Formula  Symmetry  System  Method  Surface energy [J/m²]
Ba3CaO4  Amm2  (010) surface, ending in half a plane of Ba over O  DFT-r2SCAN  0.51
(11-23) RbZnP surface  P63/mmc  -  DFT-r2SCAN  0.44
(10-1) La3GeTe2 surface  C2/m  -  r²SCAN+rVV10  0.68
(110) Zr4N surface  Cmce  t_film = 5.6 Å  r²SCAN+rVV10  2.44